DFT results

hexagonal IrSrAs (P63/mmc) | LDA | conventional cell volume (6 atoms) 132.6 Å³